First-principles data

1. amorphous Ni67Si33: r2SCAN (remark: a learned potential made the glass; not converged) absolute Seebeck coefficient at 300 K -0.6 μV K⁻¹